First-principles data

We ran CHGNet 0.3.0 (machine-learned potential) on MgIn3 (Pm-3m) and found that its cell volume (4 atoms) is 103.2 Å³. When BaCrVF7 (C2) is calculated with r2SCAN, the volume of the unit cell is 528.8 Å³ and the number of atoms in the cell is 40. When LiScIrAs (F-43m) is calculated with MS2, the volume of the conventional unit cell (16 atoms) is 236.2 Å³. We ran r2SCAN on WC-type vanadium carbide and found that its unit cell volume is 18.58 Å³, its number of atoms in the cell is 2 and its volume per atom is 9.292 Å³. We ran r2SCAN on tetragonal IrScNa2O6 (I4/m, #87) and found that its unit cell volume is 232.6 Å³ and its number of formula units Z is 2. When orthorhombic NiTlCsSe2 (Imm2, #44) is calculated with PBEsol, the unit-cell volume is 276.4 Å³, the number of atoms in the cell is 10 and the volume per atom is 27.64 Å³. When tetragonal In2MgGeN4 (I-42m, #121) is calculated with r2SCAN, the unit cell volume is 217.6 Å³ and the number of atoms in the cell is 16. When tetragonal Al2Zn2La (P4/nmm, #129) is calculated with r2SCAN, the volume of the unit cell is 198.9 Å³ and the number of formula units Z is 2. When orthorhombic zinc gallate (ZnGa2O4) (Imma, #74) is calculated with r2SCAN, the unit-cell volume (28 atoms) is 287.2 Å³. We ran r2SCAN on monoclinic SnZnAc2O6 (P2_1/c, #14) and found that its unit cell volume (20 atoms) is 273.8 Å³. When orthorhombic AgAl (Cmmm, #65) is calculated with PBEsol, the volume of the conventional unit cell is 66.07 Å³, the number of atoms in the cell is 4 and the volume per atom is 16.52 Å³. When cubic barium stannate (Pm-3m, #221) is calculated with MACE-MPA-0+D3(BJ) (machine-learned potential), the volume of the unit cell (Z = 1) is 71.86 Å³ and the volume per atom is 14.37 Å³. When cubic CdCoTb4 (F-43m, #216) is calculated with PBE, the unit cell volume is 2449 Å³ and the number of atoms in the cell is 96. We ran LDA on columbite-type tin dioxide and found that its unit cell volume is 142.3 Å³ and its number of formula units Z is 4. When A15 triniobium aluminide (Pm-3n, #223) is calculated with CHGNet 0.3.0 (machine-learned potential), the unit cell volume (8 atoms) is 141.4 Å³. When tetragonal Be2SeS (P-4m2, #115) is calculated with PET-OMAD-S (machine-learned potential), the volume of the unit cell is 61.95 Å³ and the number of formula units Z is 1.